DFT results

formula & space group & system & functional & volume [Å³/atom] \\
\hline
KInCl3 & R3 & +0.5% biaxial strain in the (0001) plane & PET-OMAD-S (machine-learned potential) & 30.8 \\